DFT results

Compound; Symmetry; Case; Theory; Remark; Result
LuPt2Si; Pnma; -; r²SCAN; -; "mass density 14.63 g/cm^3; E_compound − E_competing phases -13 meV/atom; cohesive energy of the solid 6.33 eV/atom; Fermi-level density of states 0.34 per eV per atom"
YAgS2; Pnma; -; HSE; -; computed smallest direct band-gap energy Eg,dir 3.16 eV
LuAlF6; P42/n, no. 86; -; r²SCAN; without LO-TO splitting; maximum zone-center phonon frequency (no LO-TO splitting) 659 1/cm
L10 NiPd; -; -; r²SCAN; -; "largest local moment 0.96 μB; magnetisation μ0M 0.55 T; magnitude of the spin polarization at the Fermi level 80 %; magnetic energy difference ΔE = E_other − EFM (lowest-energy other order) 59 meV per magnetic atom"
Ti2Hg2C; P-3m1, no. 164; -; PBEsol with the coupling to phonons; -; Sommerfeld coefficient 5.81 mJ/(mol K²)
Li3Sr2Cu2N3; Cmmm; -; r²SCAN; -; magnetization M 0.00 μB per atom
Ba2Co2Al2F3; P4/nmm; no spin; r²SCAN; -; "shear modulus 37 GPa; elastic modulus 94.9 GPa"
GaB2P3; P3m1, no. 156; -; LDA; -; lowest optical-branch frequency at the BZ center (negative for an imaginary mode) 106.0 1/cm
Cs3FeCl4F2; P4/mmm, no. 123; -; r2SCAN+U+rVV10; -; mass density 3.95 g/cm^3
Hf2Ni2Be15; R-3m; -; r²SCAN; -; "mass density 5.61 g/cm^3; cohesive energy of the solid 4.46 eV/atom; Fermi-level density of states 0.28 per eV per atom"
NiSc4BN4; P4/nmm; -; r²SCAN; -; computed band gap Eg 0.00 eV
VNiPt; Imm2, no. 44; -; r²SCAN; -; "mass density 13.15 g/cm^3; cohesive energy of the solid 5.45 eV/atom; Fermi-level density of states 0.772 per eV per atom"
δ-GaSe; P63mc; sheet, 2 layers; r2SCAN+D3(BJ); -; cleavage energy Ecl 0.26 J/m2
NaTaN2; R-3m, no. 166; under biaxial strain of -2.4% in the (11-20) plane; GLLB-SC; doubtful; average electron effective mass 0.65 m₀
Cs2KHgH4F; I4/mcm, no. 140; -; r²SCAN; -; mean atomic volume 22.3 Å³ per atom
MnFeBeB; Pmn21, no. 31; -; r²SCAN; -; "largest local moment 2.27 μB; magnetisation μ0M 1.36 T; magnitude of the spin polarization at the Fermi level 7 %; magnetic energy difference ΔE = E_other − EFM (lowest-energy other order) 124 meV per magnetic atom"